Calculated properties

[r2SCAN+rVV10] C4H4N2S2 (#14): B/G = 2.66, longitudinal sound velocity = 3.54 km s⁻¹, speed of sound (transverse waves) = 1.77 km s⁻¹, mean sound speed = 1.99 km s⁻¹, T_Debye = 258 K, minimum lattice thermal conductivity = 0.75 W/m·K
[DFT (r2SCAN)] Ca6ON2F3 (#12): B/G = 2.95, longitudinal sound velocity = 5.82 km s⁻¹, speed of sound (transverse waves) = 2.81 km s⁻¹, mean sound speed = 3.16 km s⁻¹, T_Debye = 376 K, minimum lattice thermal conductivity = 1.0 W/m·K